First-principles data

PBEsol+DMFT predicts that Fe3Ge (space group Pm-3m) (-3% uniaxial strain along [111], other dimensions held) has a Sommerfeld coefficient γ of 123.08 mJ/(mol K²).

PBEsol+DMFT gives tetragonal CoNi4 (space group I4/m, #87) a Sommerfeld coefficient γ of 136.80 mJ/(mol K²).

PBEsol+DMFT predicts that tetragonal TiAl4 (space group I4/m, #87) has a Sommerfeld coefficient γ of 9.555 mJ/(mol K²).

PBEsol+DMFT predicts that Sc3CoAg2 (space group P4/mmm) has a Sommerfeld coefficient γ of 14.976 mJ/(mol K²).

PBEsol+DMFT gives a thin film exposing the (010) face of Mn5Fe (about 11 Å thick, with Cr for the outermost Mn) a Sommerfeld coefficient γ of 33.276 mJ/(mol K²).

PBEsol+DMFT gives hexagonal barium rhodate (BaRhO3) (space group P6_3/mmc, #194) a Sommerfeld coefficient γ of 9.805 mJ/(mol K²).

PBEsol+DMFT predicts that antiperovskite Fe3ZnC has a Sommerfeld coefficient γ of 87.00 mJ/(mol K²).

PBEsol+DMFT gives trigonal ZrNiAuAl (10-10) (space group P-3m1, #164) (3.7 Å film) a Sommerfeld coefficient γ of 7.440 mJ/(mol K²).

PBEsol+DMFT gives TiTaC (space group P21/m) a Sommerfeld coefficient γ of 6.306 mJ/(mol K²).

PBEsol+DMFT predicts that Ag3PdNi (space group P2/m) has a Sommerfeld coefficient γ of 11.545 mJ/(mol K²).

PBEsol+DMFT predicts that tetragonal LaRh2SiAs (space group I4mm, #107) has a Sommerfeld coefficient γ of 8.465 mJ/(mol K²).

PBEsol+DMFT gives FeNi2Te4 (space group C2/m) a Sommerfeld coefficient γ of 19.908 mJ/(mol K²).

PBEsol+DMFT predicts that orthorhombic NiAgCu6 (space group Pmm2, #25) (+2% biaxial strain in the (010) plane, other dimensions held) has a Sommerfeld coefficient γ of 10.808 mJ/(mol K²).

PBEsol+DMFT gives tetragonal VSbRh6 (space group P4/mmm, #123) a Sommerfeld coefficient γ of 16.448 mJ/(mol K²).

PBEsol+DMFT gives rhombohedral MgCo4Ga3 (space group R-3m, #166) a Sommerfeld coefficient γ of 8.816 mJ/(mol K²).

PBEsol+DMFT predicts that tetragonal TaNi7 (space group I4/mmm, #139) has a Sommerfeld coefficient γ of 22.368 mJ/(mol K²).

PBEsol+DMFT gives monoclinic Ti5CrSn2O (space group Cm, #8) a Sommerfeld coefficient γ of 23.400 mJ/(mol K²).

PBEsol+DMFT predicts that rhombohedral LaTiN2 (space group R-3m, #166) has a Sommerfeld coefficient γ of 3.084 mJ/(mol K²).

PBEsol+DMFT gives tetragonal Ti2MoN3 (space group P4/mmm, #123) a Sommerfeld coefficient γ of 10.398 mJ/(mol K²).

PBEsol+DMFT gives monoclinic Nb2VS6 (space group Cm, #8) a Sommerfeld coefficient γ of 34.173 mJ/(mol K²).

PBEsol+DMFT gives Ir4Rh4Zn4AlIn3 (space group P-43m) (remark: doubtful: the k-mesh, or the interpolation on it, may be too coarse) a Sommerfeld coefficient γ of 14.03 mJ/(mol K²).

PBEsol+DMFT predicts that tetragonal TaFeRu2 (space group P4/mmm, #123) has a Sommerfeld coefficient γ of 29.760 mJ/(mol K²).

PBEsol+DMFT gives trigonal V6N (space group P-31m, #162) (on the lattice of Mn6N) a Sommerfeld coefficient γ of 27.685 mJ/(mol K²).

PBEsol+DMFT predicts that tetragonal MoCo2Ni (space group I-4m2, #119) has a Sommerfeld coefficient γ of 20.312 mJ/(mol K²).